LDA predicts that the Sr-Ag-Al compound Sr<sub>2</sub>AgAl [Amm2] has a mean density of states in a window of roughly ±0.2 eV centred on E<sub>F</sub> of 0.864 states/eV per atom and an average Fermi velocity of 3.678 10⁵ m/s. r²SCAN gives cadmium thiogallate (CdGa<sub>2</sub>S<sub>4</sub>) a vibrational Helmholtz free energy at 50 K of 39 meV/atom, a vibrational Helmholtz free energy at 100 K of 36 meV/atom, a vibrational Helmholtz free energy at 200 K of 19 meV/atom, a vibrational Helmholtz free energy at 298 K of -8 meV/atom, a vibrational Helmholtz free energy at 600 K of -130 meV/atom and a vibrational Helmholtz free energy at 1000 K of -352 meV/atom. r²SCAN predicts that beta-CeZnPO (for T = 300 K) has a frequency below which phonons contribute 50% of κ<sub>L</sub> of 48 cm⁻¹ and a frequency below which phonons contribute 90% of κ<sub>L</sub> of 113 cm⁻¹. r²SCAN gives ZnAl<sub>2</sub>Se<sub>2</sub>S<sub>2</sub> [C2] (remark: signs depend on the cell's orientation) a Pockels coefficient r<sub>63</sub> of -0.17 pm/V and a Pockels coefficient r<sub>52</sub> of -0.09 pm/V. GGA-PBEsol gives Bi<sub>2</sub>SnO<sub>5</sub> (bismuth tin oxide) [Cmc2<sub>1</sub>] an enthalpy of formation of -1.3 eV per atom. r²SCAN+rVV10 gives Ba<sub>2</sub>PtBiN (barium platinum bismuth nitride) [P4/mmm] an absorptive part of the interband relative permittivity at 3 eV of 8.9 and an absorptive part of the interband relative permittivity at 5 eV of 6.7. r²SCAN predicts that the (111) surface of Sc6Ir7Al16 [Fm-3m] (ending in 3 Sc over 3 Al and, on the other side, ending in 3 Al over Ir4Al2) has an average surface energy of 1.71 J/m^2 and an azimuthally averaged mean surface stress (tensile > 0) of 2.3 N/m. r²SCAN gives LaRu<sub>2</sub>GeN [Cmcm] a TCR at room temperature of 0.39 % per K, a ρ(77 K) of 5.0 μΩ·cm, a ρ<sub>wire</sub> (8 nm, 300 K, best of three axes) of 46 μΩ·cm, a current-weighted average electron MFP ⟨ℓ⟩ at room temperature of 5.2 nm, a Drude scattering time τ at room temperature of 11 fs and an electronic thermal conductivity from the Wiedemann–Franz law at room temperature of 20 W m⁻¹ K⁻¹.